In2O3(110) [Ia-3]/BN(110) [F-43m] heterojunction | r²SCAN+rVV10 with HSE06 band edges | valence band offset of In2O3 with respect to BN -1.34 eV | conduction band offset of In2O3 with respect to BN -4.53 eV
MoS2(0001) [P63/mmc]/GdTaO4(001) [P2/c] heterojunction | r²SCAN+rVV10 with HSE06 band edges (remark: 4f levels left out) | valence band offset of MoS2 with respect to GdTaO4 2.67 eV | conduction band offset of MoS2 with respect to GdTaO4 -1.49 eV
Pm-3m TlCl(100) on P-43m Cu3VS4(100) | r²SCAN+rVV10 with HSE06 band edges | valence band offset of TlCl with respect to Cu3VS4 -0.408 eV | conduction band offset of TlCl with respect to Cu3VS4 -0.145 eV
La2O3(0001) [P-3m1]/In2Ge2O7(110) [C2/m] heterojunction | r²SCAN+rVV10 with HSE06 band edges | valence band offset of La2O3 with respect to In2Ge2O7 1.71 eV | conduction band offset of La2O3 with respect to In2Ge2O7 3.11 eV
SrCN2(01-12) [R-3m]/PtO2(100) [Pnnm] heterojunction | r²SCAN+rVV10 with HSE06 band edges | valence band offset of SrCN2 with respect to PtO2 -0.27 eV | conduction band offset of SrCN2 with respect to PtO2 2.03 eV
BN(0001) [P63/mmc]/Tm2O2S(0001) [P-3m1] heterojunction | r²SCAN+rVV10 with HSE06 band edges (remark: 4f levels left out) | valence band offset of BN with respect to Tm2O2S -0.85 eV | conduction band offset of BN with respect to Tm2O2S 0.54 eV
HgI2(001) [P42/nmc]/Cs2P3(001) [Fmmm] heterojunction, coincidence cell 2 | r²SCAN+rVV10 with HSE06 band edges | valence band offset of HgI2 with respect to Cs2P3 -0.335 eV | conduction band offset of HgI2 with respect to Cs2P3 0.0452 eV
Pnma LaLuO3(001) on Pnma LaInO3(001), fit 2 | r²SCAN+rVV10 with HSE06 band edges | valence band offset of LaLuO3 with respect to LaInO3 -0.188 eV | conduction band offset of LaLuO3 with respect to LaInO3 2.02 eV
P-4m2 Si3Ge(112) [diamond structure (110)] on I41/amd HfSiO4(101) | r²SCAN+rVV10 with HSE06 band edges | valence band offset of Si3Ge with respect to HfSiO4 3.14 eV | conduction band offset of Si3Ge with respect to HfSiO4 -3.32 eV
Ca4P2O(001) [I4/mmm]/PbS(100) [Fm-3m] heterojunction | r²SCAN+rVV10 with HSE06 band edges | valence band offset of Ca4P2O with respect to PbS -0.727 eV
ZnGeAs2(100) [I-42d]/GaP(100) [F-43m] heterojunction, coincidence cell 2 | r²SCAN+rVV10 with dielectric-dependent hybrid r²SCAN band edges (remark: not checked against measurements) | valence band offset of ZnGeAs2 with respect to GaP 0.63 eV | conduction band offset of ZnGeAs2 with respect to GaP -0.70 eV
CdCN2(01-12) [R-3m]/GeO2(110) [P42/mnm] heterojunction | r²SCAN+rVV10 with HSE06 band edges | valence band offset of CdCN2 with respect to GeO2 1.20 eV | conduction band offset of CdCN2 with respect to GeO2 1.05 eV
Fm-3m NaBr(100) on Fd-3m Ge(100) | r²SCAN+rVV10 with HSE06 band edges | valence band offset of NaBr with respect to Ge -3.31 eV | conduction band offset of NaBr with respect to Ge 1.36 eV
TeO2(101) [P41212]/RuSi(100) [P213] heterojunction | r²SCAN+rVV10 with HSE06 band edges | valence band offset of TeO2 with respect to RuSi -1.27 eV | conduction band offset of TeO2 with respect to RuSi 2.16 eV
Ca3SiO(100) [Pnma]/TlSbTe2(10-14) [R-3m] heterojunction | r²SCAN+rVV10 with HSE06 band edges | valence band offset of Ca3SiO with respect to TlSbTe2 0.61 eV
CuScO2(10-10) [P63/mmc]/PbTi3O7(001) [P21/m] heterojunction | r²SCAN+rVV10 with HSE06 band edges | valence band offset of CuScO2 with respect to PbTi3O7 0.873 eV | conduction band offset of CuScO2 with respect to PbTi3O7 1.24 eV